DFT (r2SCAN) predicts that Ir3Rh3Zr2 [#47] has a reflectivity for light of wavelength 450 nm of 56 %, a reflectivity for light of wavelength 550 nm of 50 %, a reflectivity for light of wavelength 633 nm of 57 % and a reflectivity for light of wavelength 650 nm of 58 %.
DFT (r2SCAN) gives Ta5Cu4Si4 [I4/m] a reflectivity for light of wavelength 450 nm of 46 %, a reflectivity for light of wavelength 550 nm of 50 %, a reflectivity for light of wavelength 633 nm of 53 % and a reflectivity for light of wavelength 650 nm of 53 %.
DFT (r2SCAN) gives Cu9Mn3P7Tb2 [#174] a reflectivity for light of wavelength 450 nm of 46 %, a reflectivity for light of wavelength 550 nm of 50 %, a reflectivity for light of wavelength 633 nm of 50 % and a reflectivity for light of wavelength 650 nm of 50 %.
DFT (r2SCAN) gives CuAu3Zn8 [Fmmm] a reflectivity for light of wavelength 450 nm of 67 %, a reflectivity for light of wavelength 550 nm of 80 %, a reflectivity for light of wavelength 633 nm of 81 % and a reflectivity for light of wavelength 650 nm of 81 %.
DFT (r2SCAN) gives Ag3AuLa4 [#25] a reflectivity for light of wavelength 450 nm of 41 %, a reflectivity for light of wavelength 550 nm of 53 %, a reflectivity for light of wavelength 633 nm of 65 % and a reflectivity for light of wavelength 650 nm of 66 %.
DFT (r2SCAN) gives Nb4Al2CN [P-3m1] a reflectivity for light of wavelength 450 nm of 46 %, a reflectivity for light of wavelength 550 nm of 48 %, a reflectivity for light of wavelength 633 nm of 53 % and a reflectivity for light of wavelength 650 nm of 54 %.
DFT (r2SCAN) gives N4TaTi3 [#221] a reflectivity for light of wavelength 450 nm of 56 %, a reflectivity for light of wavelength 550 nm of 82 %, a reflectivity for light of wavelength 633 nm of 91 % and a reflectivity for light of wavelength 650 nm of 92 %.
DFT (r2SCAN) predicts that Cr3Fe2Si2 [#160] has a reflectivity for light of wavelength 450 nm of 56 %, a reflectivity for light of wavelength 550 nm of 58 %, a reflectivity for light of wavelength 633 nm of 57 % and a reflectivity for light of wavelength 650 nm of 57 %.
DFT (r2SCAN) predicts that Ta3Mn [P4/mmm] has a reflectivity for light of wavelength 450 nm of 54 %, a reflectivity for light of wavelength 550 nm of 55 %, a reflectivity for light of wavelength 633 nm of 57 % and a reflectivity for light of wavelength 650 nm of 58 %.
DFT (r2SCAN) predicts that FeMgRh2 [#123] has a reflectivity for light of wavelength 450 nm of 59 %, a reflectivity for light of wavelength 550 nm of 63 %, a reflectivity for light of wavelength 633 nm of 61 % and a reflectivity for light of wavelength 650 nm of 60 %.
DFT (r2SCAN) gives Pd8ZnAl2 [Immm] a reflectivity for light of wavelength 450 nm of 58 %, a reflectivity for light of wavelength 550 nm of 60 %, a reflectivity for light of wavelength 633 nm of 60 % and a reflectivity for light of wavelength 650 nm of 61 %.
DFT (r2SCAN) predicts that Ca2LaSi4 [#71] has a reflectivity for light of wavelength 450 nm of 41 %, a reflectivity for light of wavelength 550 nm of 33 %, a reflectivity for light of wavelength 633 nm of 37 % and a reflectivity for light of wavelength 650 nm of 39 %.
DFT (r2SCAN) predicts that FeMnZn6 [#123] has a reflectivity for light of wavelength 450 nm of 49 %, a reflectivity for light of wavelength 550 nm of 50 %, a reflectivity for light of wavelength 633 nm of 52 % and a reflectivity for light of wavelength 650 nm of 52 %.
DFT (r2SCAN) gives Ti2ZnGa [Fm-3m] a reflectivity for light of wavelength 450 nm of 45 %, a reflectivity for light of wavelength 550 nm of 51 %, a reflectivity for light of wavelength 633 nm of 57 % and a reflectivity for light of wavelength 650 nm of 58 %.
DFT (r2SCAN) gives LaPdP [I41md] a reflectivity for light of wavelength 450 nm of 40 %, a reflectivity for light of wavelength 550 nm of 45 %, a reflectivity for light of wavelength 633 nm of 42 % and a reflectivity for light of wavelength 650 nm of 41 %.
DFT (r2SCAN) predicts that Al2AuMg [#63] has a reflectivity for light of wavelength 450 nm of 63 %, a reflectivity for light of wavelength 550 nm of 61 %, a reflectivity for light of wavelength 633 nm of 59 % and a reflectivity for light of wavelength 650 nm of 58 %.
DFT (r2SCAN) gives In8MgSn2 [#123] a reflectivity for light of wavelength 450 nm of 88 %, a reflectivity for light of wavelength 550 nm of 87 %, a reflectivity for light of wavelength 633 nm of 86 % and a reflectivity for light of wavelength 650 nm of 87 %.
DFT (r2SCAN) gives P4Rh2Sr [#139] a reflectivity for light of wavelength 450 nm of 38 %, a reflectivity for light of wavelength 550 nm of 43 %, a reflectivity for light of wavelength 633 nm of 41 % and a reflectivity for light of wavelength 650 nm of 40 %.
DFT (r2SCAN) predicts that B2Mn3Y [#191] has a reflectivity for light of wavelength 450 nm of 48 %, a reflectivity for light of wavelength 550 nm of 48 %, a reflectivity for light of wavelength 633 nm of 51 % and a reflectivity for light of wavelength 650 nm of 52 %.
DFT (r2SCAN) predicts that Ca2In2La2N [#141] has a reflectivity for light of wavelength 450 nm of 55 %, a reflectivity for light of wavelength 550 nm of 54 %, a reflectivity for light of wavelength 633 nm of 52 % and a reflectivity for light of wavelength 650 nm of 51 %.
DFT (r2SCAN) predicts that CSeTiZr [#164] has a reflectivity for light of wavelength 450 nm of 33 %, a reflectivity for light of wavelength 550 nm of 41 %, a reflectivity for light of wavelength 633 nm of 48 % and a reflectivity for light of wavelength 650 nm of 48 %.
DFT (r2SCAN) gives Fe3Ni3Rh2 [#47] a reflectivity for light of wavelength 450 nm of 62 %, a reflectivity for light of wavelength 550 nm of 65 %, a reflectivity for light of wavelength 633 nm of 64 % and a reflectivity for light of wavelength 650 nm of 63 %.
r2SCAN+rVV10 gives BaAgS2 [P4/mmm] a reflectivity for light of wavelength 450 nm of 11 %, a reflectivity for light of wavelength 550 nm of 34 %, a reflectivity for light of wavelength 633 nm of 44 % and a reflectivity for light of wavelength 650 nm of 44 %.
DFT (r2SCAN) gives Sr2NiAgN [P4/mmm] a reflectivity for light of wavelength 450 nm of 45 %, a reflectivity for light of wavelength 550 nm of 44 %, a reflectivity for light of wavelength 633 nm of 46 % and a reflectivity for light of wavelength 650 nm of 47 %.